| formula | symmetry | case | theory | remark | result |
|---|---|---|---|---|---|
| Ba3CoNb2O9 | P-3m1 | - | GW (G₀W₀@r2SCAN) | - | computed E$_{gap}$ 2.39 eV |
| a-O$_{60}$Ga$_{40}$ | - | H-for-O substitution, site-averaged | HSE06 hybrid DFT | this method failed its lab check; a learned potential made the glass | acceptor ionization energy (0/1-) 3.24 eV; E$_{CBM}$ - E(0/1-) 0.52 eV; E(1+/1-) - E$_{VBM}$ 3.76 eV; E$_{CBM}$ - E(1+/1-) -0.01 eV |
| AgMg$_7$ | Fm$\bar{3}$m, no. 225 | - | r2SCAN meta-GGA | - | ħω_p (intraband, unscreened) 7.56 eV; lowest bulk plasmon energy 10.58 eV; localized surface plasmon resonance quality factor −ε$_1$/ε$_2$ at 633 nm 2.9; solar absorptivity of the opaque material 11 %; visible light transmittance of a 10 nm film 25 %; mean imaginary dielectric constant ε₂ due to interband transitions at wavelengths of 800 to 2500 nm 47 |
| Sr2SmPaO6 | P21/c | - | r2SCAN meta-GGA | 4f levels left out | energy above hull (E$_{hull}$) 0.0 meV atom⁻¹; D$_{calc}$ 6.77 g/cm^3 |
| NiMnTi2O6 | R3 | - | r2SCAN+U | - | hole effective mass in the ab plane 7.6 m_e |
| Y$_5$Sn$_3$/3C-SiC(110) interface | - | - | r2SCAN with HSE06 band edges | this method failed its lab check | n-type SBH 0.79 eV; p-type SBH 1.43 eV |
| MnTl$_2$I$_2$Br$_4$ | C2/m, no. 12 | - | r2SCAN+U+rVV10 | - | 6s-projected electron count per Tl site in the occupied bands 2.0; centre of gravity of the occupied Tl 6s states with respect to the Fermi energy -4.09 eV; 6p-projected electron count per Tl site in the occupied bands 0.8; 3d-projected electron count per Mn site in the occupied bands 5.2; centre of gravity of the occupied Mn 3d states with respect to the Fermi energy -4.22 eV; 5p-projected electron count per I site in the occupied bands 5.2 |
| Rh$_2$Si | Fm$\bar{3}$m, no. 225 | - | r2SCAN meta-GGA | - | formation energy per atom -0.74 eV atom⁻¹ |